Computed values

orthorhombic InBi3S6(110) (space group Cmc21) (outermost layer S, subsurface Bi) was studied in r2SCAN+rVV10, where its outer atoms move out from slab middle (S) equals 0.13 Å.
Within r2SCAN+rVV10, TaTe2 (space group P63/mmc) is found to have a mean Bader basin volume (Ta) of 15.9 Å³ and a mean Bader basin volume (Te) of 32.9 Å³.
Within r2SCAN+rVV10, the tetragonal SrGa4(112)/tetragonal Pt2Si(100) interface is found to have a work of separation of 2.16 J/m², a shortest distance across of 2.49 Å and a contact potential of -1.46 eV.
Within Boltzmann equation in r2SCAN+rVV10, orthorhombic Sn2ZrSe4 (space group Pbam) (temperature: 300) is found to have a mean lattice thermal conductivity at 300 K by the Boltzmann equation in r2SCAN of 1.19 W/(m K), a mean width of the phonons, as a share of their frequency, at 300 K by the Boltzmann equation in r2SCAN of 2.93 % and a share of the lattice thermal conductivity that is tunnelling between modes at 300 K by the Boltzmann equation in r2SCAN of 8.78 %.
A substitutional vanadium impurity at the In site in orthorhombic In2O3 (space group Pbcn) was studied in r2SCAN with HSE06 band edges (remark: further charges may be stable), where its transition level above valence band (+2/+1) equals 1.83 eV.
amorphous Si28Sb14Ge12Se46 was studied in r2SCAN+rVV10 (remark: a learned potential made the glass), where its density equals 4.07 g/cm³.
Within r2SCAN+rVV10 shifted to the HSE06 gap, rhombohedral ordered Ba2NI0.2Cl0.8 (space group R-3m) is found to have a computed onset above band gap of 0.44 eV, an onset of direct absorption at 10 per μm of 2.97 eV, a direct absorption at 589 nm of 0.22 per μm and an efficiency of an ideal solar cell 0.5 μm thick by direct absorption of 13.9 %.
tetragonal Nb4N5(100) (space group I4/m) (10.2 Å film) was studied in HISS+SOC, where its work function equals 3.0 eV.
Within DFT (r2SCAN), orthorhombic Cr2MoSi6 (space group C222) is found to have a mean on site force constant (Mo) of 391 N/m, a mean on site force constant (Cr) of 271 N/m and a mean on site force constant (Si) of 200 N/m.
Within DFT (r2SCAN), monoclinic Ti20Si12C (space group P2/m) (remark: metallic, and in good metals electrons carry most of the heat) is found to have a bulk over shear modulus of 1.41, a longitudinal sound speed of 8.25 km/s, a transverse sound speed of 4.99 km/s, a mean sound speed of 5.51 km/s, a Debye temperature of 667 K and a minimum lattice thermal conductivity of 1.7 W/(m K).
Within DFT (r2SCAN), orthorhombic AgNa2As (space group Cmcm) is found to have a mean longitudinal polar phonon of 21 meV.
tetragonal WO3 (space group P4/nmm) was studied in r2SCAN shifted to the HSE06 gap, where its computed onset above band gap equals 1.11 eV, its onset of direct absorption at 10 per μm equals 2.95 eV, its direct absorption at 589 nm equals 0.0081 per μm and its efficiency of an ideal solar cell 0.5 μm thick by direct absorption equals 6.7 %.
Within optB88-vdW, β-PtAl is found to have a bulk modulus of 181 GPa.
N substituting for O (site 4 of 4) in SrVSi2O7 (space group Cmcm) (1 in 28) was studied in HSE12s (remark: doubtful), where its computed widest gap near the Fermi level equals 4.062 eV.
Fm-3m Ag(110) on P21/c Ca3WO6(001), fit 4 was studied in r2SCAN+rVV10, where its shortest distance across equals 2.19 Å and its interface dipole equals 1.45 eV.
Within r2SCAN+rVV10, orthorhombic MgEuNa2Sb2 (space group Pmc21) is found to have an electron mass (along a) of 0.27 m_e, an electron mass (along c) of 0.40 m_e and an electron mass (along b) of 5.6 m_e.